Computed values

Calculations on PtAgB(10-11) surface (space group R-3m) (top layer Ag, then B) with r2SCAN yield a WF of 4.88 eV.